## 2H-CuYO2
revPBE results
unit cell volume: 128.3 Å³
number of formula units Z: 2